| compound | symmetry | theory | result |
|---|---|---|---|
| LaCoAlCmO$_6$ | Pm | r2SCAN+U | cell volume V 217.0 Å³; number of atoms in the cell 20 |
| Sc$_2$AsTe | C2/m | PET-MAD-S 1.6 (machine-learned potential) | cell volume V 183.5 Å³; number of atoms in the cell 8 |
| TaW$_3$ | Ama2 | PBEsol | cell volume V 260.3 Å³; number of atoms in the cell 16; volume per atom 16.27 Å³ |
| W$_{15}$Te$_6$Se$_{10}$S$_{14}$ | P$\bar{6}$ | HSE06+D3 | cell volume V (45 atoms) 871.2 Å³ |
| NaAg3H4 | Pmmm | r2SCAN | cell volume V 87.86 Å³; number of formula units Z 1 |
| La$_2$Mg$_4$CoRh | Amm2 | r2SCAN | cell volume V 369.9 Å³; number of formula units Z 2 |
| InP$_3$ | R$\bar{3}$m | PBE+rVV10L | cell volume V (hexagonal axes) 486.6 Å³; number of atoms in the cell 24; volume per atom 20.27 Å³ |
| Cu$_2$ScGaO$_4$ | P$\bar{3}$m1 | MACE-MPA-0 (machine-learned potential) | cell volume V 99.36 Å³; number of atoms in the cell 8; volume per atom 12.42 Å³ |
| Mg$_9$Zn$_3$GeSe$_{13}$ | R3 | r2SCAN | cell volume V (hexagonal axes) 2013 Å³; number of formula units Z 3 |
| CoBrF | Pmn2$_1$ | r2SCAN+rVV10 | cell volume V (Z = 2) 114.7 Å³; volume per atom 19.12 Å³ |
| Si$_4$C$_3$Ge | I$\bar{4}$2m | PET-OMAD-S (machine-learned potential) | cell volume V (16 atoms) 200.0 Å³ |
| YSi | I4$_1$/amd | r2SCAN+rVV10 | cell volume V (16 atoms) 345.4 Å³ |